Calculated properties

Calculations on Ag2KSbSe4 (space group Ama2, no. 40) with r2SCAN+rVV10, harmonic yield a lowest phonon among the waves that double the cell (negative if imaginary) by r2SCAN of -25 cm⁻¹, a highest phonon at Γ without the LO shift by r2SCAN of 248 cm⁻¹, a lowest optical phonon at Γ (negative if imaginary) by r2SCAN of -20 cm⁻¹ and a top of the phonon spectrum by r2SCAN of 251 cm⁻¹.